{"compound": "hexagonal La2O2S", "space_group": "P-3m1", "method": "r2SCAN", "mean Bader charge (La) [e]": 2.06, "mean Bader charge (O) [e]": -1.37, "mean Bader charge (S) [e]": -1.37}
{"compound": "La₄RhIrTe₂", "space_group": "#10", "method": "r²SCAN+rVV10", "mean Bader charge (La) [e]": 1.50, "mean Bader charge (Rh) [e]": -1.66, "mean Bader charge (Ir) [e]": -1.83, "mean Bader charge (Te) [e]": -1.25}
{"compound": "SrRhGe₂", "space_group": "#63", "method": "r2SCAN", "mean Bader charge (Sr) [e]": 1.39, "mean Bader charge (Rh) [e]": -0.87, "mean Bader charge (Ge) [e]": -0.26}
{"compound": "Cu₂AgAl₂", "space_group": "#127", "method": "r2SCAN", "mean Bader charge (Cu) [e]": -1.29, "mean Bader charge (Ag) [e]": -0.24, "mean Bader charge (Al) [e]": 1.42}
{"compound": "ScZr₅Rh₆", "space_group": "#65", "method": "r2SCAN", "mean Bader charge (Sc) [e]": 1.57, "mean Bader charge (Zr) [e]": 1.58, "mean Bader charge (Rh) [e]": -1.58}
{"compound": "Li₈Hg₃", "space_group": "#166", "method": "r2SCAN", "mean Bader charge (Li) [e]": 0.85, "mean Bader charge (Hg) [e]": -2.26}
{"compound": "Cr₂S₂IBr", "space_group": "#25", "method": "r²SCAN+rVV10", "mean Bader charge (Cr) [e]": 1.39, "mean Bader charge (S) [e]": -0.92, "mean Bader charge (I) [e]": -0.39, "mean Bader charge (Br) [e]": -0.54}
{"compound": "ScCr₂Pd₉", "space_group": "#123", "method": "r2SCAN", "mean Bader charge (Sc) [e]": 1.67, "mean Bader charge (Cr) [e]": 1.01, "mean Bader charge (Pd) [e]": -0.41}
{"compound": "AmRe₃O₁₂", "space_group": "#176", "method": "r2SCAN", "mean Bader charge (Am) [e]": 2.35, "mean Bader charge (Re) [e]": 2.96, "mean Bader charge (O) [e]": -0.94}
{"compound": "Sc₂O₂Se", "space_group": "#70", "method": "r2SCAN", "mean Bader charge (Sc) [e]": 2.02, "mean Bader charge (O) [e]": -1.38, "mean Bader charge (Se) [e]": -1.28}
{"compound": "CaYB₁₂", "space_group": "#123", "method": "r2SCAN", "mean Bader charge (Ca) [e]": 1.55, "mean Bader charge (Y) [e]": 1.96, "mean Bader charge (B) [e]": -0.29}
{"compound": "C₇H₈N₂O₂", "space_group": "#9", "method": "r²SCAN+rVV10", "mean Bader charge (C) [e]": 0.12, "mean Bader charge (H) [e]": 0.17, "mean Bader charge (O) [e]": -0.56, "mean Bader charge (N) [e]": -0.53}
{"compound": "HfPd₂Zn", "space_group": "#123", "method": "r2SCAN", "mean Bader charge (Hf) [e]": 1.76, "mean Bader charge (Pd) [e]": -1.01, "mean Bader charge (Zn) [e]": 0.27}
{"compound": "Sr₂Fe₃O₃S₂", "space_group": "#55", "method": "r2SCAN", "mean Bader charge (Sr) [e]": 1.55, "mean Bader charge (Fe) [e]": 1.23, "mean Bader charge (O) [e]": -1.38, "mean Bader charge (S) [e]": -1.31}
{"compound": "La4CuGe3", "space_group": "Pmm2", "method": "r2SCAN", "mean Bader charge (La) [e]": 1.24, "mean Bader charge (Cu) [e]": -0.98, "mean Bader charge (Ge) [e]": -1.32}
{"compound": "CsK₃I₄", "space_group": "#13", "method": "r²SCAN+rVV10", "mean Bader charge (Cs) [e]": 0.80, "mean Bader charge (K) [e]": 0.83, "mean Bader charge (I) [e]": -0.83}
{"compound": "Sc₂HfCo₂", "space_group": "#15", "method": "r2SCAN", "mean Bader charge (Sc) [e]": 1.47, "mean Bader charge (Hf) [e]": 0.63, "mean Bader charge (Co) [e]": -1.78}
{"compound": "SrMg₈Zn₄", "space_group": "#139", "method": "r2SCAN", "mean Bader charge (Sr) [e]": 1.21, "mean Bader charge (Mg) [e]": 1.13, "mean Bader charge (Zn) [e]": -2.36}
{"compound": "LuCu₂Si₂", "space_group": "#139", "method": "r2SCAN", "mean Bader charge (Lu) [e]": 1.68, "mean Bader charge (Cu) [e]": -0.32, "mean Bader charge (Si) [e]": -0.52}
{"compound": "Co₂Mn₃Fe(PO₄)₆", "space_group": "#1", "method": "r²SCAN+U", "mean Bader charge (Co) [e]": 1.52, "mean Bader charge (Mn) [e]": 2.09, "mean Bader charge (Fe) [e]": 2.07, "mean Bader charge (P) [e]": 3.90, "mean Bader charge (O) [e]": -1.45}
{"compound": "AlB2-type magnesium diboride", "space_group": "#191", "method": "r2SCAN", "mean Bader charge (Mg) [e]": 1.67, "mean Bader charge (B) [e]": -0.84}
{"compound": "MnZrSe₄", "space_group": "#10", "method": "r²SCAN+rVV10", "mean Bader charge (Mn) [e]": 1.15, "mean Bader charge (Zr) [e]": 2.02, "mean Bader charge (Se) [e]": -0.79}
{"compound": "SrPd₄BiAs₂", "space_group": "#123", "method": "r2SCAN", "mean Bader charge (Sr) [e]": 1.44, "mean Bader charge (Pd) [e]": -0.32, "mean Bader charge (Bi) [e]": 0.45, "mean Bader charge (As) [e]": -0.31}
{"compound": "Pd5Au6Bi", "space_group": "Immm", "method": "r2SCAN", "mean Bader charge (Pd) [e]": 0.02, "mean Bader charge (Au) [e]": -0.15, "mean Bader charge (Bi) [e]": 0.80}